When trigonal CsRbLiAlH6 [P3m1] is calculated with r2SCAN+SOC, the unit cell volume is 155.0 Å³ and the number of atoms in the cell is 10. We ran GGA-PBEsol on tetragonal CaPt2Ge2 [I4/mmm] and found that its cell volume V is 186.5 Å³ and its number of formula units Z is 2. When BaNaBiS3 [P21/m] is calculated with r²SCAN, the unit cell volume is 324.7 Å³ and the number of formula units Z is 2. When La2NiP [Cmcm] is calculated with r²SCAN, the unit cell volume (16 atoms) is 424.3 Å³. We ran r²SCAN on orthorhombic BaPdAg2 [Cmcm] and found that its conventional cell volume is 397.8 Å³, its number of formula units Z is 4 and its volume per atom is 24.86 Å³. We ran LDA on tetragonal MgAg2SnS4 [I-4] and found that its unit cell volume (Z = 2) is 358.8 Å³. We ran EAM (force field) on tetragonal Ta2WCo12 [I4/m] and found that its unit cell volume is 364.0 Å³ and its number of formula units Z is 2. We ran r²SCAN on monoclinic LaIO5 [C2/c] and found that its cell volume V is 428.4 Å³, its number of atoms in the cell is 28 and its volume per atom is 15.30 Å³. We ran GGA-PBEsol on L12 VRh3 and found that its unit cell volume is 52.95 Å³ and its number of atoms in the cell is 4. When cubic Cr2Rh [Fd-3m] is calculated with r²SCAN, the unit cell volume (Z = 8) is 291.1 Å³. We ran MACE-MPA-0 (machine-learned potential) on InGa4 [P4/nbm] (remark: doubtful: it relaxed to a cell whose proportions differ from the given one's by over 8%) and found that its volume of the unit cell (10 atoms) is 217.4 Å³ and its volume per atom is 21.74 Å³. We ran GGA-PBEsol on MgCdTe2 [P-4m2] and found that its conventional cell volume is 135.3 Å³ and its number of formula units Z is 1. We ran HSEsol on rhombohedral Zn2TiO4 [R-3] and found that its unit cell volume (hexagonal axes) is 1702 Å³ and its number of atoms in the cell is 126. When orthorhombic In2GaSbN4 [Amm2] is calculated with r²SCAN, the unit cell volume is 235.8 Å³ and the number of formula units Z is 2. We ran MACE-MPA-0 (machine-learned potential) on orthorhombic C2SiN4 [Imma] (remark: doubtful: it relaxed to a cell whose proportions differ from the given one's by over 8%) and found that its unit cell volume (28 atoms) is 228.7 Å³. When cubic ZrNi4Ag [F-43m] is calculated with r²SCAN, the cell volume (24 atoms) is 311.8 Å³ and the volume per atom is 12.99 Å³. When hexagonal ZrAuMg4 [P6/mmm] is calculated with r²SCAN, the unit cell volume is 119.4 Å³ and the number of formula units Z is 1. We ran r²SCAN on rhombohedral ordered MgMnS1.5Se0.5 [R3m] (remark: not the ground state) and found that its unit cell volume (hexagonal axes, 24 atoms) is 557.7 Å³ and its volume per atom is 23.24 Å³. We ran revPBE on hashemite (BaCrO4) and found that its unit cell volume is 404.9 Å³ and its number of formula units Z is 4. We ran HSE on cubic Ba2LaFeO6 [Fm-3m] (remark: not the ground state) and found that its volume of the unit cell is 587.7 Å³ and its number of atoms in the cell is 40. When CaZn2 [Imma] is calculated with HSE, the conventional cell volume (Z = 4) is 260.8 Å³. When monoclinic MnCoB8 [P2/m] is calculated with r²SCAN, the cell volume V is 72.00 Å³, the number of atoms in the cell is 10 and the volume per atom is 7.200 Å³. We ran GGA-PBEsol on delta′-NbN and found that its unit cell volume is 41.69 Å³ and its number of formula units Z is 2. When tetragonal LaScGaN3 [I4mm] is calculated with PET-OMAD-S (machine-learned potential), the unit cell volume is 159.6 Å³ and the number of formula units Z is 2. We ran MS2 on rhombohedral Tl3AsSe3 [R3m] and found that its conventional cell volume (hexagonal axes, 21 atoms) is 602.5 Å³ and its volume per atom is 28.69 Å³. We ran PET-OMat-S (machine-learned potential) on hexagonal TaWN2 [P-6m2] and found that its volume of the conventional unit cell is 42.77 Å³ and its number of formula units Z is 1. When orthorhombic CSiO4 [F222] is calculated with GGA-PBE, the volume of the conventional unit cell is 515.5 Å³ and the number of atoms in the cell is 48. When orthorhombic TiV3Ru4 [Pmmm] is calculated with r²SCAN, the volume of the conventional unit cell is 109.4 Å³ and the number of formula units Z is 1. We ran GGA-PBEsol on Ba2ZrTiO6 [Fm-3m] and found that its volume of the conventional unit cell is 544.6 Å³ and its number of formula units Z is 4. We ran HSE on orthorhombic ordered Ba1.5Sr0.5PdAg3Ga4 [Fmm2] and found that its cell volume (80 atoms) is 1848 Å³. When hexagonal CdZn2S3 [P63mc] is calculated with HSE, the volume of the conventional unit cell is 261.5 Å³ and the number of atoms in the cell is 12. We ran PET-OMat-S (machine-learned potential) on MoFeIn [I4mm] and found that its unit cell volume is 95.93 Å³ and its number of atoms in the cell is 6.